Ag2In2Se3S [C2], substitutional F impurity at the S site
functional: HSE06 hybrid DFT
transition level above valence band (+1/0): 1.15 eV
transition level below conduction band (+1/0): 0.01 eV

SnGe7As8Se8 [P2]
functional: PET-OMat-S+D3(BJ) (machine-learned potential)
volume: 26 Å³ per atom

KInBr4 [Pnna]
functional: HSE06 hybrid DFT
electronic permittivity: 2.99
refractive index: 1.73
birefringence: 0.018
reflectance below the gap: 0.071
electronic polarisability: 19.7 Å³ per formula unit

NbFe4Rh [F-43m]
functional: PBEsol+DMFT
largest lasting moment of a d shell in the paramagnet: 1.130 μB
largest instantaneous moment of a d shell: 2.062 μB